Simulation summary

Ti3Mo3B4 (Amm2) / r²SCAN / DOS(EF) 0.35 per eV per atom